Calculated properties

At the r²SCAN level, Zn2GeSiN4 (space group I-42m) shows a shear modulus of 114 GPa, a Young's modulus of 289 GPa, a Poisson ratio of 0.27, a density of 5.57 g/cm³, a hydrostatic bulk modulus of 206 GPa and a universal anisotropy index of 0.90.
At the r²SCAN level, Fe3N8Sr8 (space group C2/m) shows a shear modulus of 36 GPa and a Young's modulus of 92 GPa.
At the r²SCAN level, Ba12Zn6In (space group Im-3) shows a shear modulus of 7.7 GPa, a Young's modulus of 19.6 GPa, a Poisson ratio of 0.27, a density of 4.41 g/cm³, a hydrostatic bulk modulus of 14.2 GPa and a universal anisotropy index of 0.01.
According to PBEsol, B4Ti3 (space group Immm) has a shear modulus of 226 GPa and a Young's modulus of 515 GPa.
At the r²SCAN level, Ag5Zn7 (space group C2/m) shows a shear modulus of 26.5 GPa, a Young's modulus of 73.2 GPa, a Poisson ratio of 0.38, a density of 8.96 g/cm³, a hydrostatic bulk modulus of 101 GPa and a universal anisotropy index of 0.98.
At the r²SCAN level, Ag8ScZn2 (space group C2/m) shows a shear modulus of 29.4 GPa, a Young's modulus of 80.6 GPa, a Poisson ratio of 0.37, a density of 9.26 g/cm³, a hydrostatic bulk modulus of 103 GPa and a universal anisotropy index of 2.8.
According to r²SCAN, AsPdZr (space group Pmmn) has a shear modulus of 61.0 GPa, a Young's modulus of 162 GPa, a Poisson ratio of 0.33, a density of 8.75 g/cm³, a hydrostatic bulk modulus of 156 GPa and a universal anisotropy index of 0.22.
According to r²SCAN, Au6Pd12Sn (space group R-3) has a shear modulus of 45 GPa and a Young's modulus of 123 GPa.
At the r²SCAN level, Be3Mn (space group Pmmn) shows a shear modulus of 134 GPa and a Young's modulus of 286 GPa.
According to r2SCAN+U, LuO3Ti (space group Cc) has a shear modulus of 82 GPa and a Young's modulus of 212 GPa.
According to r²SCAN, scandium pyrogermanate (Sc2Ge2O7) (space group Fd-3m) has a shear modulus of 137 GPa, a Young's modulus of 344 GPa, a Poisson ratio of 0.26, a density of 5.20 g/cm³, a hydrostatic bulk modulus of 235 GPa and a universal anisotropy index of 0.19.
At the r²SCAN level, AsLuSe (space group Pnma) shows a shear modulus of 54.9 GPa, a Young's modulus of 135 GPa, a Poisson ratio of 0.23, a density of 8.58 g/cm³, a hydrostatic bulk modulus of 83.0 GPa and a universal anisotropy index of 0.42.
According to r2SCAN+U, Sc2V3O8 (space group P-1) has a shear modulus of 76.5 GPa, a Young's modulus of 202 GPa, a Poisson ratio of 0.32, a density of 4.34 g/cm³, a hydrostatic bulk modulus of 187 GPa and a universal anisotropy index of 0.47.
At the r²SCAN level, Bi3Ga5O12 (space group Ia-3d) shows a shear modulus of 71.7 GPa, a Young's modulus of 188 GPa, a Poisson ratio of 0.31, a density of 7.88 g/cm³, a hydrostatic bulk modulus of 163 GPa and a universal anisotropy index of 0.00.
According to r²SCAN, Ba2CuO4Sc (space group P4/mmm) has a shear modulus of 38.8 GPa, a Young's modulus of 103 GPa, a Poisson ratio of 0.32, a density of 5.47 g/cm³, a hydrostatic bulk modulus of 97.2 GPa and a universal anisotropy index of 2.6.
According to PBEsol, As4CrMo4 (space group I4/m) has a shear modulus of 79 GPa and a Young's modulus of 203 GPa.
According to r²SCAN, Rh9Ta2W (space group P4/mmm) has a shear modulus of 170 GPa, a Young's modulus of 427 GPa, a Poisson ratio of 0.26, a density of 14.2 g/cm³, a hydrostatic bulk modulus of 294 GPa and a universal anisotropy index of 0.28.
At the r²SCAN level, BaCa2O8V2 (space group R-3) shows a shear modulus of 40.4 GPa, a Young's modulus of 105 GPa, a Poisson ratio of 0.30, a density of 4.19 g/cm³, a hydrostatic bulk modulus of 88.6 GPa and a universal anisotropy index of 0.92.
At the r²SCAN level, K8(H6TeO6)(P8O24)·2H2O (space group P-1) shows a shear modulus of 11.4 GPa, a Young's modulus of 30.2 GPa, a Poisson ratio of 0.33, a density of 2.55 g/cm³, a hydrostatic bulk modulus of 27.2 GPa and a universal anisotropy index of 2.2.
At the r²SCAN level, CuGa3Ti5 (space group P63/mcm) shows a shear modulus of 77 GPa and a Young's modulus of 192 GPa.
According to r²SCAN, Fe2HfZr (space group P4/mmm) has a shear modulus of 70.2 GPa, a Young's modulus of 180 GPa, a Poisson ratio of 0.28, a density of 10 g/cm³, a hydrostatic bulk modulus of 139 GPa and a universal anisotropy index of 0.56.
At the r2SCAN+rVV10 level, alpha-bismuth monobromide shows a shear modulus of 9.3 GPa, a Young's modulus of 23.9 GPa, a Poisson ratio of 0.29, a density of 6.92 g/cm³, a hydrostatic bulk modulus of 17.3 GPa and a universal anisotropy index of 2.0.
According to r2SCAN+rVV10, AgSnTeSe (space group R-3m) has a shear modulus of 15.2 GPa, a Young's modulus of 40.3 GPa, a Poisson ratio of 0.33, a density of 6.72 g/cm³, a hydrostatic bulk modulus of 38.1 GPa and a universal anisotropy index of 0.32.
According to r²SCAN, OsB (space group P-6m2) has a shear modulus of 233 GPa and a Young's modulus of 578 GPa.
At the r²SCAN level, La2Ni3P4 (space group P-4m2) shows a shear modulus of 77.5 GPa, a Young's modulus of 193 GPa, a Poisson ratio of 0.25, a density of 6.40 g/cm³, a hydrostatic bulk modulus of 126 GPa and a universal anisotropy index of 0.11.
According to r²SCAN, Br3KMg (space group Pnma) has a shear modulus of 12 GPa and a Young's modulus of 30 GPa.
At the r²SCAN level, Ga4LaRu (space group Pmma) shows a shear modulus of 49.6 GPa, a Young's modulus of 127 GPa, a Poisson ratio of 0.28, a density of 7.56 g/cm³, a hydrostatic bulk modulus of 94.0 GPa and a universal anisotropy index of 0.25.
According to r²SCAN, Ga9Ni2Sc3 (space group Immm) has a shear modulus of 59.8 GPa, a Young's modulus of 149 GPa, a Poisson ratio of 0.25, a density of 6.54 g/cm³, a hydrostatic bulk modulus of 96.9 GPa and a universal anisotropy index of 0.51.
According to r²SCAN, AlCMn2 (space group P63/mmc) has a shear modulus of 111 GPa and a Young's modulus of 271 GPa.
According to r²SCAN, Sr2Si3O8 (space group P21/c) has a shear modulus of 36 GPa and a Young's modulus of 91 GPa.
At the r²SCAN level, B2NNi2Sr (space group I4/mmm) shows a shear modulus of 75.3 GPa, a Young's modulus of 195 GPa, a Poisson ratio of 0.29, a density of 5.94 g/cm³, a hydrostatic bulk modulus of 157 GPa and a universal anisotropy index of 0.85.
According to r²SCAN, AuSc6Zn5 (space group Cmmm) has a shear modulus of 49 GPa and a Young's modulus of 124 GPa.